Simulation summary

[r2SCAN] Ba3Sc2O5Se (P4/mmm), at 600 K: κ-weighted median phonon group velocity for transport along the most conductive direction = 2.1 km/s, median relaxation time of heat-carrying phonons along the highest-κ direction = 1.9 ps
[PBEsol] Al₂Zn₄Ag (C2/m): atomic volume = 15.7 A^3/atom
[GFN1-xTB (tight binding)] 1T-PtSe₂, point defect Sb_Pt, sublattice concentration 1/9: density of states within about 0.4 eV of the Fermi energy = 0.319 states/eV per atom
[r2SCAN+rVV10] hexagonal MoTe₂(0001)/V₂O₅(001): ideal work of separation = 0.347 J m⁻², shortest interatomic distance across the interface = 3.20 Å, interface dipole potential step ΔV = -2.46 eV
[r2SCAN+rVV10] CuK₂Te₂ (C2/m): λ at the reflectance dip = 570 nm, reflectance at the dip = 6 %
[r2SCAN+U] Pu₂AgRb₃O₉ (P3̄m1): energy above the hull (EAH) = 68 meV per atom, D_calc = 6.95 g/cm³
[r2SCAN] MoLaO₄F (C2/m): ω_max = 990 cm-1, highest zone-center longitudinal optical phonon frequency = 990 cm-1, mean phonon frequency = 330 cm-1, Debye temperature from the first moment of the phonon density of states = 634 K, maximum phonon gap width Δω_max = 328 cm-1, ZPE = 61.5 meV per atom
[HSE06+BSE] SrPbNb4O12 (P2/m): electron–hole binding energy of the lowest direct excitonic state = 0.542 eV, refractive index at λ = 589 nm from the Bethe–Salpeter equation = 2.408
[r2SCAN] Bi₂Sr₂Ba (P3̄m1) (remark: doubtful: two programs disagree under PBEsol): electron band mass = 0.14 m_e
[r2SCAN] Ir₃V (Pm3̄m), at 6 gigapascals: softest optical mode frequency at q = 0 (negative if unstable) = 125.9 cm-1
[HSE06] BeCdTe₂ (I4̄2d), point defect Teᵢ: (-1/-2) double acceptor level above the valence band = 2.46 eV, (-1/-2) double acceptor level below the conduction band = 0.27 eV
[r2SCAN] Sn₂Pt₃Ge₂ (C2/m): average QTAIM charge of Pt = -0.92 e, average QTAIM charge of Sn = 0.70 e, average QTAIM charge of Ge = 0.68 e
[r2SCAN] Ca5AgSn4 (P4/mmm): atomic volume = 27.3 A^3/atom
[r2SCAN] Fe7PtN2 (Fm-3m): incompressibility = 210 GPa
[r2SCAN+rVV10] PaHTeS (R3m): electron density-of-states effective mass = 19 m_e, effective density of states for electrons at T = 300 K = 2.1e+21 cm⁻³, CB1–CB2 separation = 0.15 eV, effective hole mass = 1.3 m_e, valence band DOS mass = 3.8 m_e, 300 K effective density of valence-band states NV = 1.9e+20 cm⁻³
[r2SCAN+rVV10] C₁₀H₁₀Cl₄MnN₂ (C2/c), (2 0 1̄) surface, terminated by H over CH: out-of-plane displacement of outer hydrogen atoms (positive away from the slab centre) = 0.28 Å
[r2SCAN] ZnAuMg₄ (I422): DOS at the Fermi level = 0.30 per eV per atom
[PBEsol] Li₂NaKSe₂ (P4mm): arithmetic mean of the Voigt and Reuss shear moduli = 15.32 GPa, E_Hill = 38.82 GPa, c11 = 58.76 GPa, c12 = 8.75 GPa, c13 = 20.56 GPa
[r2SCAN] SrZrP₂O₈ (P1̄), T = 300 K: frequency below which phonons contribute 50% of κL = 54 cm-1, frequency below which phonons contribute 90% of κL = 282 cm-1
[r2SCAN+rVV10] Cu₅AgCl₁₂ (P1̄): net magnetization = 0.00 μ_B/atom
[r2SCAN] ErLiSeS (R3m): formation energy = -2.04 eV/atom
[r2SCAN+rVV10] C₁₈H₁₆CdN₁₄O₂ (P1̄): Vzz at the Cd nucleus = 9.58 ×10²¹ V/m², asymmetry parameter η of the Cd EFG tensor = 0.53, Vzz at the O nucleus = -12.8 ×10²¹ V/m², asymmetry parameter η of the O EFG tensor = 0.77, O quadrupolar coupling magnitude = 7.92 MHz, highest O NQR frequency = 2.18 MHz
[r2SCAN] Al₂ZnSiO₆ (C2/c), T = 600 K: frequency below which phonons contribute 50% of κL = 61 cm-1, frequency below which phonons contribute 90% of κL = 400 cm-1
[r2SCAN] Al₂Hg₅ (I4/mmm), at 2.5 gigapascals: reflectance R at λ = 589 nm = 86.95 %, refractive index at 589 nm = 1.418, absorption index k at 589 nm = 6.134, refractive index at 193 nm = 0.301, absorption index k at 193 nm = 1.451
[r2SCAN] PtCu₂Ho₂Ba₃O₁₀ (C2/m), T = 600 K: 50% quantile of the κL-weighted phonon frequency distribution for a 100 nm grain size = 56 cm-1, 90% quantile of the κL-weighted phonon frequency distribution for a 100 nm grain size = 296 cm-1
[optPBE-vdW] SnY₅Si₂ (I4/mcm): density of states within about 0.4 eV of the Fermi energy = 1.027 states/eV per atom
[r2SCAN] Ti₂Bi₂O₇ (Fd3̄m), (4 1 1) surface (remark: perhaps lowered by a distortion): surface energy σ = 0.99 J m⁻²
[r2SCAN+rVV10] TlSrNpBr6 (P-31c): energy above the hull (EAH) = 78 meV per atom, cohesive energy (E_coh) = 3.84 eV/atom, D_calc = 4.85 g/cm³
[r2SCAN+rVV10] PaCuCsTe₃ (Cmcm): Pa-site μ_spin magnitude (incl. SOC) = 0.97 μ_B
[r2SCAN] NpSiH (Cmcm): net magnetization = 1.32 μ_B/atom
[MACE-MPA-0 (machine-learned potential)] AgHg2BSe4 (I-4), +1.6% biaxial strain in the (001) plane, other dimensions held (remark: without LO-TO splitting): maximum zone-center phonon frequency (no LO-TO splitting) = 459 cm-1
[HSE06] Ni₂W (Immm), under biaxial strain of -1% in the (001) plane: softest optical mode frequency at q = 0 (negative if unstable) = 148.7 cm-1